First-principles data

When a (100) slab of Ba3V4O13 (C2/c, no. 15) (terminated by Ba over 2 O) is calculated with r²SCAN, the change in distance of the outermost Ba atoms from the slab midplane on relaxation is -0.34 Å.
When a (0001) slab of GdTi6Sn4 (R-3m, no. 166) (terminated by Sn over 3 Ti) is calculated with r²SCAN, the change in distance of the outermost Sn atoms from the slab midplane on relaxation is 0.16 Å.
When the (10-11) surface of Zr3C (R-3m) (ending in half a plane of Zr over Zr and C) is calculated with r²SCAN, the change in distance of the outermost Zr atoms from the slab midplane on relaxation is -0.49 Å.
We ran r²SCAN on the (001) surface of SmRu2Ge2 (I4/mmm) (ending in half a plane of Sm over Ge) and found that its change in distance of the outermost Sm atoms from the slab midplane on relaxation is -0.52 Å.
When a (01-12) slab of BiAlF6 (R-3, no. 148) (terminated by F over 2 F) is calculated with r²SCAN, the change in distance of the outermost F atoms from the slab midplane on relaxation is -0.41 Å.
We ran r²SCAN on a (001) slab of SrCo2Ge2 (I4/mmm, no. 139) (terminated by half a layer of Sr over Ge) and found that its change in distance of the outermost Sr atoms from the slab midplane on relaxation is -0.24 Å.
When a (10-10) slab of GeSiTe3 (P-31m, no. 162) (terminated by 2 Te over Ge) is calculated with r²SCAN+rVV10, the change in distance of the outermost Te atoms from the slab midplane on relaxation is 0.31 Å.
When a (110) slab of GdLuO3 (Pnma, no. 62) (terminated by Gd (out of GdO) over O, O (out of GdO), O, 2 Lu, O, GdO, O, O, GdO and O) is calculated with r²SCAN, the change in distance of the outermost Gd atoms from the slab midplane on relaxation is -0.36 Å.
When a (110) slab of Y3GaS6 (Cmc21, no. 36) (terminated by S over Y) is calculated with r²SCAN, the change in distance of the outermost S atoms from the slab midplane on relaxation is -0.05 Å.
When a (001) slab of NiPSe3 (C2/m, no. 12) (terminated by 3 Se over P) is calculated with r²SCAN+rVV10, the change in distance of the outermost Se atoms from the slab midplane on relaxation is 0.02 Å.
We ran r²SCAN on a (1-10) slab of CaSi2B2O8 (P-1, no. 2) (terminated by 2 B over CaO4) and found that its change in distance of the outermost B atoms from the slab midplane on relaxation is -0.23 Å.
When a (102) slab of Ti4ZnGa3 (Fmmm, no. 69) (terminated by Ti4ZnGa3 over Ti4ZnGa3) is calculated with r²SCAN, the change in distance of the outermost Ga atoms from the slab midplane on relaxation is 0.02 Å, the change in distance of the outermost Ti atoms from the slab midplane on relaxation is -0.02 Å and the change in distance of the outermost Zn atoms from the slab midplane on relaxation is -0.04 Å.
When a (0001) slab of alpha-MnBi (terminated by half a layer of Bi over Mn) is calculated with r²SCAN, the change in distance of the outermost Bi atoms from the slab midplane on relaxation is 0.06 Å.
When a (001) slab of YAgTe2 (P-421m, no. 113) (terminated by 2 Te over Y) is calculated with r²SCAN+rVV10, the change in distance of the outermost Te atoms from the slab midplane on relaxation is 0.12 Å.
When the (101) surface of Sc6Ga2CO (P4/mmm) (ending in half a plane of Sc2O over ScGa) is calculated with r²SCAN, the change in distance of the outermost Sc atoms from the slab midplane on relaxation is -0.19 Å and the change in distance of the outermost O atoms from the slab midplane on relaxation is -0.27 Å.
We ran r²SCAN on a (010) slab of Tm(SeO3)Cl (Pnma, no. 62) (terminated by O over TmSeOCl) and found that its change in distance of the outermost O atoms from the slab midplane on relaxation is 0.03 Å.